DFT results

## NiIr₃Sb₁₂ (space group R-3, No. 148)
r²SCAN+rVV10 results
states at the Fermi level per eV per atom of its element (Ni 3d): 0.77
states at the Fermi level per eV per atom of its element (Ir 5d): 0.25
states at the Fermi level per eV per atom of its element (Sb 5s): 0.057
states at the Fermi level per eV per atom of its element (Sb 5p): 0.17

## SrCaInN (space group Cmcm, No. 63)
DFT (r2SCAN) results
density of states within about 0.2 eV of the Fermi level: 0.298 states/eV per atom

## perovskite calcium titanium oxide (space group Pnma, No. 62), O(1s) photoemission peak, reference: IrO2, in space group 136
DFT (r2SCAN) results
binding energy from the valence band top: 527.40 eV
binding energy shift: -2.60 eV
initial state part of the shift: -3.79 eV
screening part of the shift: 1.19 eV

## MgNi3Si2 (space group P6/mmm)
DFT (r2SCAN) results
field gradient Vzz (Mg): 0.14 ×10²¹ V/m²
field gradient's asymmetry (Mg): 0.00
quadrupole coupling size (Mg): 0.696 MHz
highest NQR line (Mg): 0.209 MHz
field gradient Vzz (Ni): 3.69 ×10²¹ V/m²
field gradient's asymmetry (Ni): 0.05

## yttrium(II) oxide (space group Fddd, No. 70)
DFT (r2SCAN) results
absorption of a small sphere in water (400 to 700 nm): 33 μm²/μm³
absorption of a small sphere in water (700 to 1350 nm): 11 μm²/μm³

## Ho₅S₄ (space group R-3m, No. 166)
r²SCAN with the coupling to phonons results
Sommerfeld coefficient γ in r2SCAN: 17.85 mJ/(mol K²)

## MgHgS₂ (space group Cm, No. 8)
DFT (r2SCAN) results
energy above hull: 61 meV/atom
cohesive energy: 2.92 eV/atom
density: 5.41 g/cm³
formation energy with spin-orbit coupling: -0.904 eV/atom

## In₄BiAs₃ (space group P-43m, No. 215)
r²SCAN+rVV10 results
net magnetic moment: 0.00 μB per atom

## TlSr₂MnCl₈ (space group P2/m, No. 10)
r²SCAN+U+rVV10 results
energy above hull: 141 meV/atom
density: 3.34 g/cm³
formation energy with spin-orbit coupling: -1.928 eV/atom

## amorphous Al–Hf–O–N (22.3 at.% Al, 19 at.% Hf, 32.8 at.% O and 25.8 at.% N)
r²SCAN+rVV10 results
remark: a learned potential made the glass
mean Born charge (Al): 2.85 e
mean Born charge (Hf): 4.55 e
mean Born charge (N): -2.85 e
mean Born charge (O): -2.35 e

## Ni3O4 (space group Cmmm)
r²SCAN+U results
energy above hull: 10 meV/atom
density: 5.75 g/cm³

## PrAuPb (space group P6₃/mmc, No. 194)
DFT (r2SCAN) results
reflectance (450 nm): 46 %
reflectance (550 nm): 47 %
reflectance (633 nm): 53 %
reflectance (650 nm): 55 %

## Li₃Sc₃SnGe₂ (space group P-62m, No. 189)
DFT (r2SCAN) results
interband ε2 (3 eV): 12
interband ε2 (5 eV): 7.4

## Pr₅Os₂Ag (space group I4/mcm, No. 140)
r²SCAN, with independent particles results
film's extinction coefficient k at 193 nm: 2.01
film's refractive index n at 193 nm: 1.11
thickness for an optical density of 3 at 193 nm: 56 nm

## ScHI₂ (space group R3m, No. 160)
r²SCAN+D3(BJ) results
bulk modulus: 29 GPa

## Ba₃Sr₂InAl₅ (space group P-6m2, No. 187)
DFT (r2SCAN) results
elastic constant (C11): 59.2 GPa
elastic constant (C12): 18.8 GPa
elastic constant (C13): 16.6 GPa
elastic constant (C33): 57.5 GPa
elastic constant (C44): 17.4 GPa

## Tl2PbZrS4 (space group C2/c)
r²SCAN + SOC results
remark: The undoped crystal's own electrons and holes change the coefficient by 10 μV/K or more up to 10¹⁸ per cm³ at 900 K, and the second set's often at heavier doping and lower temperature too. Those values hang on the gap, and on giving electrons and holes the same relaxation time. r2SCAN usually makes a gap too narrow. HSE06 gives these bands a gap of 1.19 eV
undoped conductivity over relaxation time (best conducting, 600 K): 0.00045 ×10¹⁸ per Ω m s
undoped conductivity over relaxation time (best conducting, 900 K): 0.016 ×10¹⁸ per Ω m s
undoped conductivity over relaxation time (second, 600 K): 0.00029 ×10¹⁸ per Ω m s
undoped conductivity over relaxation time (second, 900 K): 0.011 ×10¹⁸ per Ω m s
undoped conductivity over relaxation time (third, 600 K): 0.00027 ×10¹⁸ per Ω m s
undoped conductivity over relaxation time (third, 900 K): 0.0097 ×10¹⁸ per Ω m s

## Sr2TiO(PO4)2 (space group Cc), Li on Sr's site, site 4a at 0 0.38 0.5
DD-RSH-CAM results
remark: further charges may be stable
transition level above valence band (0/-1): 2.06 eV
transition level below conduction band (0/-1): 4.50 eV

## Nb3Mo2Al (space group P4/mmm)
rSCAN results
density of states within about 0.2 eV of the Fermi level: 0.553 states/eV per atom

## La₅O₂NS₄ (space group C2/m, No. 12)
DFT (r2SCAN) results
highest phonon frequency: 532 cm-1
highest longitudinal phonon frequency at gamma: 532 cm-1
mean phonon frequency: 211 cm-1
Debye temperature of the mean phonon frequency: 405 K
widest phonon gap: 0 cm-1
zero point energy: 39.3 meV/atom

## rhombohedral potassium niobium oxide
hybrid DFT (HSE06) results
computed smallest direct gap: 4.407 eV

## SbAs₃Te₆ (space group P2₁/m, No. 11), 121Sb Mössbauer parameters
r²SCAN+rVV10 results
isomer shift against InSb (Sb): -5.27 mm/s
quadrupole coupling (Sb): -3.57 mm/s
field gradient Vzz (Sb): 8.15 ×10²¹ V/m²
field gradient's asymmetry (Sb): 0.86

## Mn₃Ni₄Ga (space group I4/mmm, No. 139)
DFT (r2SCAN) results
unscreened plasma energy of free electrons: 5.81 eV
least unscreened plasma energy over polarisations: 5.55 eV
lowest plasmon: 14.66 eV
plasmonic quality −ε1/ε2 at 633 nm: 0.02
sunlight absorbed by an opaque piece: 41 %
daylight through a 10 nm film: 31 %

## GeSi₃ (space group P-4m2, No. 115)
DFT (r2SCAN) results
elongation of the equilibrium shape: 1.09
flatness of the equilibrium shape: 1
mean surface energy of the equilibrium shape: 1.43 J/m²
formation energy of a 5 nm particle: 0.238 eV per atom
sphericity of the equilibrium shape: 0.96

## Tl₃Y₂SbS₆ (space group C2/m, No. 12)
r²SCAN+rVV10 shifted to the HSE06 gap results
refractive index at 589 nm (at 32° from c): 3.51
refractive index at 589 nm (along b): 3.61
refractive index at 589 nm (at 14° from a): 3.66

## K₄MnRu₄(CO₃)₈·8H₂O (space group P-1, No. 2)
r²SCAN+U+rVV10 results
elastic constant (C24): -5.1 GPa
elastic constant (C25): -0.2 GPa
elastic constant (C26): 5.6 GPa
elastic constant (C34): -3.1 GPa
elastic constant (C35): -1.6 GPa
elastic constant (C36): 2.9 GPa

## Ag₂IrF₇ (space group C2/c, No. 15)
DFT (r2SCAN) results
mean electron effective mass: 4.70 electron masses

## Pnma CoB(001) on R-3c Al2O3(01-12)
r²SCAN+rVV10 results
shortest distance across: 1.44 Å
interface dipole: 0.98 eV

## Mg2Mn2S3Te (space group Pm)
DFT (PBEsol) results
net magnetic moment: 0.00 μB per atom

## BeAl₂SiN₄ (space group I-42m, No. 121)
G0W0 with the Bethe-Salpeter equation (from r²SCAN) results
computed optical gap by G0W0 and the Bethe-Salpeter equation: 5.26 eV
energy of the lowest direct exciton by G0W0 and the Bethe-Salpeter equation: 5.26 eV
computed binding energy of the exciton that the optical gap counts: 0.25 eV

## RbCdBiBr3Cl3 (space group P1)
DFT (PBEsol) results
lowest optical phonon at the zone centre (negative if imaginary): 25.92 cm⁻¹
mean electronic relative permittivity: 3.383
long-wavelength refractive index (mean over directions): 1.839

## RhPd₃ (space group Pm-3m, No. 221)
DFT (r2SCAN) results
reflectance (450 nm): 70 %
reflectance (550 nm): 72 %
reflectance (633 nm): 75 %
reflectance (650 nm): 75 %